Simulation summary

compound; symmetry; theory; result
FeCo4Zn; Cmmm; r²SCAN; "orbital-resolved DOS at EF for Fe 3d (eV⁻¹ per Fe atom) 0.26; orbital-resolved DOS at EF for Co 3d (eV⁻¹ per Co atom) 0.81; orbital-resolved DOS at EF for Zn 3d (eV⁻¹ per Zn atom) 0.025"
Zr2NiSb2; P63/mmc; r²SCAN; "orbital-resolved DOS at EF for Zr 4d (eV⁻¹ per Zr atom) 0.41; orbital-resolved DOS at EF for Ni 3d (eV⁻¹ per Ni atom) 0.14; orbital-resolved DOS at EF for Sb 5s (eV⁻¹ per Sb atom) 0.005; orbital-resolved DOS at EF for Sb 5p (eV⁻¹ per Sb atom) 0.033"
Rb2TlCdBr6; P21/c; r2SCAN+rVV10; "orbital-resolved DOS at EF for Tl 6s (eV⁻¹ per Tl atom) 0.93; orbital-resolved DOS at EF for Tl 6p (eV⁻¹ per Tl atom) 0.013; orbital-resolved DOS at EF for Cd 4d (eV⁻¹ per Cd atom) 0.020; orbital-resolved DOS at EF for Br 4p (eV⁻¹ per Br atom) 0.25"
ScNiCuGa; F-43m; r²SCAN; "orbital-resolved DOS at EF for Sc 3d (eV⁻¹ per Sc atom) 0.71; orbital-resolved DOS at EF for Ni 3d (eV⁻¹ per Ni atom) 0.59; orbital-resolved DOS at EF for Cu 3d (eV⁻¹ per Cu atom) 0.16; orbital-resolved DOS at EF for Ga 4s (eV⁻¹ per Ga atom) 0.027; orbital-resolved DOS at EF for Ga 4p (eV⁻¹ per Ga atom) 0.45"
Ti5Mo3; Pmm2; r²SCAN; "orbital-resolved DOS at EF for Ti 3d (eV⁻¹ per Ti atom) 1.44; orbital-resolved DOS at EF for Mo 4d (eV⁻¹ per Mo atom) 0.80"
WRhPt3; C2/c; r²SCAN; "orbital-resolved DOS at EF for W 5d (eV⁻¹ per W atom) 0.74; orbital-resolved DOS at EF for Rh 4d (eV⁻¹ per Rh atom) 1.19; orbital-resolved DOS at EF for Pt 5d (eV⁻¹ per Pt atom) 0.63"
CuAu4ZnAl2; R-3m; r²SCAN; "orbital-resolved DOS at EF for Cu 3d (eV⁻¹ per Cu atom) 0.078; orbital-resolved DOS at EF for Au 5d (eV⁻¹ per Au atom) 0.062; orbital-resolved DOS at EF for Zn 3d (eV⁻¹ per Zn atom) 0.006; orbital-resolved DOS at EF for Al 3p (eV⁻¹ per Al atom) 0.31"
Zr2Co2Zn3; C2/m; r²SCAN; "orbital-resolved DOS at EF for Zr 4d (eV⁻¹ per Zr atom) 0.84; orbital-resolved DOS at EF for Co 3d (eV⁻¹ per Co atom) 0.56; orbital-resolved DOS at EF for Zn 3d (eV⁻¹ per Zn atom) 0.012"
Ca3Pt2Ga4; C2/m; r²SCAN; "orbital-resolved DOS at EF for Ca 3d (eV⁻¹ per Ca atom) 0.38; orbital-resolved DOS at EF for Pt 5d (eV⁻¹ per Pt atom) 0.23; orbital-resolved DOS at EF for Ga 4s (eV⁻¹ per Ga atom) 0.046; orbital-resolved DOS at EF for Ga 4p (eV⁻¹ per Ga atom) 0.57"
YPt2Ge; Cmcm; r²SCAN; "orbital-resolved DOS at EF for Y 4d (eV⁻¹ per Y atom) 0.34; orbital-resolved DOS at EF for Pt 5d (eV⁻¹ per Pt atom) 0.19; orbital-resolved DOS at EF for Ge 4s (eV⁻¹ per Ge atom) 0.020; orbital-resolved DOS at EF for Ge 4p (eV⁻¹ per Ge atom) 0.37"
YCoAl2; Cmcm; r²SCAN; "orbital-resolved DOS at EF for Y 4d (eV⁻¹ per Y atom) 0.80; orbital-resolved DOS at EF for Co 3d (eV⁻¹ per Co atom) 0.96; orbital-resolved DOS at EF for Al 3p (eV⁻¹ per Al atom) 0.46"
Pd5AuIn6; Cmmm; r²SCAN; "orbital-resolved DOS at EF for Pd 4d (eV⁻¹ per Pd atom) 0.19; orbital-resolved DOS at EF for Au 5d (eV⁻¹ per Au atom) 0.079; orbital-resolved DOS at EF for In 5s (eV⁻¹ per In atom) 0.13; orbital-resolved DOS at EF for In 5p (eV⁻¹ per In atom) 0.27"
Ir2Al9; P21/c; r²SCAN; "orbital-resolved DOS at EF for Ir 5d (eV⁻¹ per Ir atom) 0.15; orbital-resolved DOS at EF for Al 3p (eV⁻¹ per Al atom) 0.16"
ZnGeAsP; R3m; r²SCAN; "orbital-resolved DOS at EF for Zn 3d (eV⁻¹ per Zn atom) 0.005; orbital-resolved DOS at EF for Ge 4s (eV⁻¹ per Ge atom) 0.013; orbital-resolved DOS at EF for Ge 4p (eV⁻¹ per Ge atom) 0.010; orbital-resolved DOS at EF for As 4s (eV⁻¹ per As atom) 0.005; orbital-resolved DOS at EF for As 4p (eV⁻¹ per As atom) 0.030; orbital-resolved DOS at EF for P 3p (eV⁻¹ per P atom) 0.061"
Y2PdPt5; Pbam; r²SCAN; "orbital-resolved DOS at EF for Y 4d (eV⁻¹ per Y atom) 0.28; orbital-resolved DOS at EF for Pd 4d (eV⁻¹ per Pd atom) 0.47; orbital-resolved DOS at EF for Pt 5d (eV⁻¹ per Pt atom) 0.61"
NiCuZn6; I4/mmm; r²SCAN; "orbital-resolved DOS at EF for Ni 3d (eV⁻¹ per Ni atom) 0.37; orbital-resolved DOS at EF for Cu 3d (eV⁻¹ per Cu atom) 0.052; orbital-resolved DOS at EF for Zn 3d (eV⁻¹ per Zn atom) 0.005"
Ba3Zn3Ga2; Cmcm; r²SCAN; "orbital-resolved DOS at EF for Ba 5d (eV⁻¹ per Ba atom) 0.85; orbital-resolved DOS at EF for Zn 3d (eV⁻¹ per Zn atom) 0.011; orbital-resolved DOS at EF for Ga 4s (eV⁻¹ per Ga atom) 0.020; orbital-resolved DOS at EF for Ga 4p (eV⁻¹ per Ga atom) 0.69"
In4GaBi3; C2/m; r2SCAN+rVV10; "orbital-resolved DOS at EF for In 5s (eV⁻¹ per In atom) 0.092; orbital-resolved DOS at EF for In 5p (eV⁻¹ per In atom) 0.31; orbital-resolved DOS at EF for Ga 4s (eV⁻¹ per Ga atom) 0.11; orbital-resolved DOS at EF for Ga 4p (eV⁻¹ per Ga atom) 0.26; orbital-resolved DOS at EF for Bi 6s (eV⁻¹ per Bi atom) 0.042; orbital-resolved DOS at EF for Bi 6p (eV⁻¹ per Bi atom) 0.43"
V3RuRh2; Cmmm; r²SCAN; "orbital-resolved DOS at EF for V 3d (eV⁻¹ per V atom) 1.09; orbital-resolved DOS at EF for Ru 4d (eV⁻¹ per Ru atom) 0.46; orbital-resolved DOS at EF for Rh 4d (eV⁻¹ per Rh atom) 0.44"
Ti3Fe4As4; Pm; r²SCAN; "orbital-resolved DOS at EF for Ti 3d (eV⁻¹ per Ti atom) 0.63; orbital-resolved DOS at EF for Fe 3d (eV⁻¹ per Fe atom) 0.48; orbital-resolved DOS at EF for As 4s (eV⁻¹ per As atom) 0.007; orbital-resolved DOS at EF for As 4p (eV⁻¹ per As atom) 0.085"
Sc2ZrCo2; C2/c; r²SCAN; "orbital-resolved DOS at EF for Sc 3d (eV⁻¹ per Sc atom) 0.66; orbital-resolved DOS at EF for Zr 4d (eV⁻¹ per Zr atom) 0.93; orbital-resolved DOS at EF for Co 3d (eV⁻¹ per Co atom) 0.58"
InSbSe2; R-3m; r2SCAN+rVV10; "orbital-resolved DOS at EF for In 5s (eV⁻¹ per In atom) 0.027; orbital-resolved DOS at EF for In 5p (eV⁻¹ per In atom) 0.021; orbital-resolved DOS at EF for Sb 5s (eV⁻¹ per Sb atom) 0.005; orbital-resolved DOS at EF for Sb 5p (eV⁻¹ per Sb atom) 0.053; orbital-resolved DOS at EF for Se 4p (eV⁻¹ per Se atom) 0.025"
Zr3Tc; Immm; r²SCAN; "orbital-resolved DOS at EF for Zr 4d (eV⁻¹ per Zr atom) 0.86; orbital-resolved DOS at EF for Tc 4d (eV⁻¹ per Tc atom) 0.30"
Ho2CoGe2; C2/m; r²SCAN; "orbital-resolved DOS at EF for Ho 5d (eV⁻¹ per Ho atom) 0.78; orbital-resolved DOS at EF for Co 3d (eV⁻¹ per Co atom) 0.70; orbital-resolved DOS at EF for Ge 4s (eV⁻¹ per Ge atom) 0.017; orbital-resolved DOS at EF for Ge 4p (eV⁻¹ per Ge atom) 0.19"
GdRh3C; Pm-3m; r²SCAN; "orbital-resolved DOS at EF for Gd 5d (eV⁻¹ per Gd atom) 0.015; orbital-resolved DOS at EF for Gd 4f (eV⁻¹ per Gd atom) 0.001; orbital-resolved DOS at EF for Rh 4d (eV⁻¹ per Rh atom) 0.13; orbital-resolved DOS at EF for C 2p (eV⁻¹ per C atom) 0.061"
Y6BTe5; C2/m; r2SCAN+rVV10; "orbital-resolved DOS at EF for Y 4d (eV⁻¹ per Y atom) 0.85; orbital-resolved DOS at EF for B 2p (eV⁻¹ per B atom) 0.080; orbital-resolved DOS at EF for Te 5s (eV⁻¹ per Te atom) 0.005; orbital-resolved DOS at EF for Te 5p (eV⁻¹ per Te atom) 0.069"
UNi2Ge2; I4/mmm; r²SCAN; "orbital-resolved DOS at EF for U 6d (eV⁻¹ per U atom) 0.36; orbital-resolved DOS at EF for U 5f (eV⁻¹ per U atom) 0.94; orbital-resolved DOS at EF for Ni 3d (eV⁻¹ per Ni atom) 0.47; orbital-resolved DOS at EF for Ge 4s (eV⁻¹ per Ge atom) 0.028; orbital-resolved DOS at EF for Ge 4p (eV⁻¹ per Ge atom) 0.18"
Sr3Ir2In3; Cmcm; r²SCAN; "orbital-resolved DOS at EF for Sr 4d (eV⁻¹ per Sr atom) 0.48; orbital-resolved DOS at EF for Ir 5d (eV⁻¹ per Ir atom) 0.65; orbital-resolved DOS at EF for In 5s (eV⁻¹ per In atom) 0.045; orbital-resolved DOS at EF for In 5p (eV⁻¹ per In atom) 0.71"
LiSmSn; P63mc; r²SCAN; "orbital-resolved DOS at EF for Sm 5d (eV⁻¹ per Sm atom) 0.39; orbital-resolved DOS at EF for Sn 5s (eV⁻¹ per Sn atom) 0.002; orbital-resolved DOS at EF for Sn 5p (eV⁻¹ per Sn atom) 0.081"
TaZn16; Cmcm; r²SCAN; "orbital-resolved DOS at EF for Ta 5d (eV⁻¹ per Ta atom) 0.85; orbital-resolved DOS at EF for Zn 3d (eV⁻¹ per Zn atom) 0.006"
Y3NiAl2; Pnma; r²SCAN; "orbital-resolved DOS at EF for Y 4d (eV⁻¹ per Y atom) 0.82; orbital-resolved DOS at EF for Ni 3d (eV⁻¹ per Ni atom) 0.44; orbital-resolved DOS at EF for Al 3p (eV⁻¹ per Al atom) 0.57"
HfZrPd2; Pmc21; r²SCAN; "orbital-resolved DOS at EF for Hf 5d (eV⁻¹ per Hf atom) 0.92; orbital-resolved DOS at EF for Zr 4d (eV⁻¹ per Zr atom) 1.08; orbital-resolved DOS at EF for Pd 4d (eV⁻¹ per Pd atom) 0.14"